DFT results

Compound; Space group; Theory; Remark; net moment m per formula unit [μ_B]
Fe₂PdAs₂; I4/mmm, #139; r2SCAN; the magnetic order is undecided; 4.09
CeNiAs₂; I4/mmm, #139; r2SCAN; -; 0.00
RbSbTe₂; R3̄m, #166; r2SCAN; -; 0.00
LaPd₂Cu; Pnma, #62; r2SCAN; -; 0.00